First-principles data

crystal, symmetry, functional, result
Zr5Sn3P, P63/mcm, r2SCAN, heat capacity at 50 K and constant volume 63.0 J/(mol K); heat capacity at 100 K and constant volume 144.0 J/(mol K); heat capacity at 200 K and constant volume 197.1 J/(mol K); heat capacity at 298 K and constant volume 211.5 J/(mol K); heat capacity at 600 K and constant volume 221.4 J/(mol K); heat capacity at 1000 K and constant volume 223.2 J/(mol K)
HfRuAl2, "F-43m, #216", r2SCAN, softest optical mode frequency at q = 0 (negative if unstable) 157.6 cm^-1; direction-averaged CLTE at 300 K 9.291 10⁻⁶/K; heat-capacity-weighted average of the mode Grüneisen parameters at 300 K 1.958; constant-pressure heat capacity at 300 K 91.56 J/(mol K); entropy at 298.15 K 113.36 J/(mol K)